Simulation summary

Formula & Symmetry & System & Functional & Remark & Result \\
\hline
orthorhombic BaCaMgAsP & #36 & Ca-site vacancy (V$_{Ca}$) & r²SCAN+rVV10 with HSE06 band edges & - & charge-state transition level (0/−1) referenced to the VBM 0.02 eV; charge-state transition level (0/−1) under the CBM 1.29 eV; charge-state transition level (−1/−2) referenced to the VBM 0.09 eV; charge-state transition level (−1/−2) under the CBM 1.22 eV \\
GaGeV8S16 & P-4m2 & - & DFT-r2SCAN & - & Ge–S nearest-neighbor distance 2.26 Å; V–S nearest-neighbor distance 2.29 Å; Ga–S nearest-neighbor distance 2.30 Å \\
polar orthorhombic hafnia & #29 & interstitial O adjacent to a Zr dopant on a Hf site (O$_{i}$–Zr$_{Hf}$) & DFT-r2SCAN & the host may rearrange around Zr_Hf–O_i(+2) & metastable charge-state transition level (+2/+1) referenced to the VBM 0.02 eV \\
Li4Co3Sn3Sb2O16 & Cm & - & r²SCAN+U+rVV10 & - & theoretical density 5.69 g/cm³; formation energy ΔE$_{cp}$ relative to the most competing phases 36 meV per atom \\